Computed values

DFT-r2SCAN predicts that Ti₄MoAl [P4/mmm] has a cell volume V of 98.18 Å³ and a number of formula units Z of 1. PET-OMat-S (machine-learned potential) gives AgSn [R-3m] a cell volume V (hexagonal axes, 6 atoms) of 136.7 Å³ and a volume per atom of 22.78 Å³. DFT-r2SCAN gives Ti₂ZnSb₃ [R3m] a cell volume V (hexagonal axes) of 431.6 Å³, a number of formula units Z of 3 and a volume per atom of 23.98 Å³. DFT-PBEsol predicts that SrRh₂O₆ [P-31m] (remark: doubtful) has a unit-cell volume (Z = 1) of 121.2 Å³. DFT-r2SCAN predicts that Ir₅In₂Sn₅ [I4mm] has a unit-cell volume of 477.8 Å³ and a number of atoms in the cell of 24. PBE+D3(BJ) gives ordered Mo₀.₅W₀.₅Se₁.₇₅Te₀.₂₅ [P3m1] a cell volume (12 atoms) of 243.9 Å³. DFT-r2SCAN predicts that YAgSe₂ [P-3m1] has a cell volume V (4 atoms) of 96.48 Å³ and a volume per atom of 24.12 Å³. DFT-PBEsol gives WMo2VO8 [P2/m] a volume of the unit cell (12 atoms) of 126.5 Å³.